Simulation summary

Formula  Symmetry  Theory  Unit cell volume (hexagonal axes) [Å³]  Number of atoms in the cell
Pb5SSeTe3  R3m  r²SCAN  959.0  30